crystal; symmetry; case; functional; result
monoclinic Ta₂CrS₆; C2/m, No. 12; 2D sheet, number of layers: 1; PBEsol+DMFT; "largest lasting moment of a d shell in the paramagnet 2.743 μB; largest instantaneous moment of a d shell 3.060 μB"
monoclinic Cu₂CoCrO₄; C2/m, No. 12; (001)-plane biaxial strain: -2.4%; PBEsol+DMFT; "largest lasting moment of a d shell in the paramagnet 2.828 μB; largest instantaneous moment of a d shell 2.995 μB"
vanadium aluminium carbide MAX phase; P6₃/mmc, No. 194; Li_Al, substituted fraction x = 1/8; PBEsol+DMFT; "largest lasting moment of a d shell in the paramagnet 0.160 μB; largest instantaneous moment of a d shell 1.792 μB"
Sr2ZrRuO6; I4/m; -; PBEsol+DMFT; "largest lasting moment of a d shell in the paramagnet 1.691 μB; largest instantaneous moment of a d shell 2.046 μB"
FeCo2Ni2Pt; Amm2; Amm2 order with 57% unlike pairs; PBEsol+DMFT; "largest lasting moment of a d shell in the paramagnet 2.469 μB; largest instantaneous moment of a d shell 2.734 μB"
tetragonal Hf₅Fe₄Al; P4/mmm, No. 123; -; PBEsol+DMFT; "largest lasting moment of a d shell in the paramagnet 0.462 μB; largest instantaneous moment of a d shell 1.712 μB; mass enhancement of the quasiparticles 1.525"
tetragonal MgZrNi₂; P4/mmm, No. 123; P4/mmm ordering, 33% unlike pairs; PBEsol+DMFT; "largest lasting moment of a d shell in the paramagnet 0.068 μB; largest instantaneous moment of a d shell 0.986 μB; mass enhancement of the quasiparticles 1.203"
orthorhombic manganese disulphide (MnS₂); Fmm2, No. 42; -; PBEsol+DMFT; "largest lasting moment of a d shell in the paramagnet 2.801 μB; largest instantaneous moment of a d shell 3.127 μB"
tetragonal VCo₂Ga; P4/mmm, No. 123; P4/mmm ordering, 33% unlike pairs; PBEsol+DMFT; "largest lasting moment of a d shell in the paramagnet 0.482 μB; largest instantaneous moment of a d shell 1.869 μB; mass enhancement of the quasiparticles 1.716"
monoclinic vanadium(IV) telluride; -; +5.4% shear, axes [100] and [010]; PBEsol+DMFT; "largest lasting moment of a d shell in the paramagnet 0.936 μB; largest instantaneous moment of a d shell 2.128 μB; mass enhancement of the quasiparticles 1.649"
TaRu3Al2; P4/mmm; -; PBEsol+DMFT; "largest lasting moment of a d shell in the paramagnet 0.069 μB; largest instantaneous moment of a d shell 1.453 μB"
GdCo2Ge2; I4/mmm; -; PBEsol+DMFT; "largest lasting moment of a d shell in the paramagnet 0.184 μB; largest instantaneous moment of a d shell 1.413 μB; mass enhancement of the quasiparticles 1.317"
cubic MoCr₄Al; F4̄3m, No. 216; +1.5% [110] uniaxial strain, lateral dimensions fixed; PBEsol+DMFT; "largest lasting moment of a d shell in the paramagnet 0.165 μB; largest instantaneous moment of a d shell 1.951 μB; mass enhancement of the quasiparticles 1.232"
TiWCSi; R3m; +2.4% biaxial strain in the (0001) plane; PBEsol+DMFT; "largest lasting moment of a d shell in the paramagnet 0.087 μB; largest instantaneous moment of a d shell 1.567 μB; mass enhancement of the quasiparticles 1.062"
monoclinic La₂Mo₂C₃; C2/m, No. 12; -; PBEsol+DMFT; "largest lasting moment of a d shell in the paramagnet 0.057 μB; largest instantaneous moment of a d shell 1.735 μB; mass enhancement of the quasiparticles 1.053"